With DFT (r2SCAN), we obtain for the Cr-Pd-Zn compound CrPd6Zn5 (Cmmm) a cell volume V (Z = 2) of 338.6 Å³.

With DFT (r2SCAN), we obtain for CuDy2B8O16 (P21/c) a cell volume V of 528.7 Å³, a number of formula units Z of 2 and a volume per atom of 9.790 Å³.

Calculations on cesium manganese bromide (CsMnBr3) (P63/mmc) with DFT (PBEsol) (remark: not the ground state) yield a cell volume V of 315.5 Å³ and a number of formula units Z of 2.

With DFT (r2SCAN), we obtain for CdTiB2O6 (R-3) a cell volume V (hexagonal axes, Z = 3) of 303.0 Å³.

Calculations on BiHfSrKO6 (P42/mmc) with DFT (PBEsol) yield a cell volume V (Z = 2) of 281.6 Å³ and a volume per atom of 14.08 Å³.

With DFT (PBEsol), we obtain for yttrium aluminum nitride (YAl2N3) (Immm) a cell volume V of 126.4 Å³ and a number of formula units Z of 2.

Calculations on indium aluminum nitride (In2AlN3) (I-4m2) with PET-OMAD-S (machine-learned potential) yield a cell volume V (Z = 2) of 163.8 Å³ and a volume per atom of 13.65 Å³.

Calculations on tantalum vanadium sulfide (TaVS5) (I4mm) with PET-OMat-S (machine-learned potential) yield a cell volume V of 450.0 Å³ and a number of atoms in the cell of 14.

Calculations on the Lu-In compound LuIn2 (P6/mmm) with SevenNet-l3i5 (machine-learned potential) yield a cell volume V (3 atoms) of 73.92 Å³ and a volume per atom of 24.64 Å³.

Calculations on the La-Cu-Al compound La2Cu6Al (P-3m1) with DFT (PBEsol) yield a cell volume V of 152.1 Å³ and a number of formula units Z of 1.

Calculations on MgCd4SeTe4 (R3m) with DFT (r2SCAN) yield a cell volume V (hexagonal axes, 30 atoms) of 1009 Å³.

With Tersoff (force field), we obtain for GeSi3 (C2/m) a cell volume V of 330.2 Å³, a number of formula units Z of 4 and a volume per atom of 20.64 Å³.

Calculations on strontium calcium vanadium oxide (SrCa2V2O8) (R-3m) with DFT (r2SCAN) yield a cell volume V (hexagonal axes) of 509.0 Å³, a number of formula units Z of 3 and a volume per atom of 13.05 Å³.

Calculations on chalcopyrite ZnGeAs2 (I-42d) with DFT (PBEsol) yield a cell volume V (Z = 4) of 357.8 Å³ and a volume per atom of 22.36 Å³.

With EAM (force field), we obtain for the Au-Cu-Al compound Au6CuAl2 (C2/m) a cell volume V of 301.1 Å³ and a number of formula units Z of 2.

Calculations on zirconium titanium oxide (ZrTiO4) (I-4m2) with PET-OMat-S (machine-learned potential) yield a cell volume V of 157.7 Å³ and a number of atoms in the cell of 12.

With DFT (r2SCAN), we obtain for magnesium carbide (Mg2C) (Fm-3m) a cell volume V (Z = 4) of 158.7 Å³.

Calculations on anti-K2NiF4-type Sr4P2O with r2SCAN+rVV10 yield a cell volume V (14 atoms) of 364.8 Å³.

With SevenNet-0 (machine-learned potential), we obtain for the Ru-Co-Cu compound Ru3Co6Cu5 (P3m1) a cell volume V (14 atoms) of 168.6 Å³.

Calculations on rubidium vanadium arsenide (Rb2VAs2) (Ibam) with r2SCAN+rVV10 yield a cell volume V of 639.8 Å³, a number of atoms in the cell of 20 and a volume per atom of 31.99 Å³.

With DFT (r2SCAN), we obtain for LiCaVO4 (Imma) a cell volume V (Z = 4) of 337.7 Å³ and a volume per atom of 12.06 Å³.

Calculations on CoNiB (Ima2) with PET-OMat-S (machine-learned potential) yield a cell volume V (12 atoms) of 104.1 Å³.

Calculations on calcium cobalt oxide (Ca4CoO6) (R-3c) with r2SCAN+U yield a cell volume V (hexagonal axes, Z = 6) of 796.0 Å³ and a volume per atom of 12.06 Å³.

With r2SCAN+rVV10, we obtain for potassium nickel sulfide (K2NiS2) (Immm) a cell volume V (10 atoms) of 221.9 Å³ and a volume per atom of 22.19 Å³.